With r2SCAN, we obtain for rhombohedral Ti4C3Bi in R-3m, rhombohedral a hull distance of 67 meV/atom, a cohesive energy of 6.26 eV/atom, a total density of states (TDOS) at EF of 0.47 per eV per atom, a bare electronic specific heat coefficient γ of 8.80 mJ/(mol K²), a density of 6.91 g/cm^3 and a heat of formation with spin-orbit effects included of -0.766 eV/atom.

Calculations on cubic Bi2O3 in Fd-3m, cubic with r2SCAN+rVV10, harmonic, at constant volume yield a r²SCAN-calculated harmonic lattice heat capacity Cv at 298 K of 104.5 J/(mol K). In experiments on Bi2O3 (P21/c), the heat capacity is 113.8 J/(mol K) (298 K).

With r2SCAN+rVV10, we obtain for MnGeAsO in P4/nmm a hull distance of 471 meV/atom, a cohesive energy of 3.89 eV/atom, a total density of states (TDOS) at EF of 0.37 per eV per atom, a bare electronic specific heat coefficient γ of 3.48 mJ/(mol K²) and a density of 5.50 g/cm^3.

Calculations on orthorhombic Rh3Fe2Cr in Cmmm, orthorhombic with r2SCAN yield a hull distance of 45 meV/atom, a cohesive energy of 5.02 eV/atom, a total density of states (TDOS) at EF of 0.74 per eV per atom, a bare electronic specific heat coefficient γ of 10.50 mJ/(mol K²) and a density of 9.61 g/cm^3.

Calculations on Ga2AlBSb4 in P-42m with PBEsol yield a wavenumber of the lowest-lying optical phonon at the Brillouin zone centre (negative if imaginary) of 51.35 1/cm, a coefficient of linear expansion at 300 K averaged over the three principal axes of 5.119 ppm/°C, a Grüneisen γ(300 K) of 0.646, a heat capacity Cp at 300 K of 181.36 J/(mol K) and a S_298.15 of 268.40 J/(mol K).

With r2SCAN+U, we obtain for BaMnAsO6 in P312 a S_vib at 50 K of 17.1 J/(mol K), a S_vib at 100 K of 51.3 J/(mol K), a S_vib at 200 K of 119.7 J/(mol K), a S_vib at 298 K of 180.9 J/(mol K), a S_vib at 600 K of 314.1 J/(mol K) and a S_vib at 1000 K of 423.0 J/(mol K).

Calculations on monoclinic FeZrHfSi2 in C2/m, monoclinic with r2SCAN yield a hull distance of 21 meV/atom, a cohesive energy of 5.99 eV/atom, a total density of states (TDOS) at EF of 0.46 per eV per atom, a bare electronic specific heat coefficient γ of 5.40 mJ/(mol K²), a density of 7.94 g/cm^3 and a heat of formation with spin-orbit effects included of -0.783 eV/atom.

Calculations on tetragonal GaCo4Pa2P3 in P-4m2, tetragonal with r2SCAN yield a hull distance of 0.0 meV/atom, a cohesive energy of 5.34 eV/atom, a total density of states (TDOS) at EF of 0.37 per eV per atom, a bare electronic specific heat coefficient γ of 8.7 mJ/(mol K²), a density of 10.11 g/cm^3 and a heat of formation with spin-orbit effects included of -0.889 eV/atom.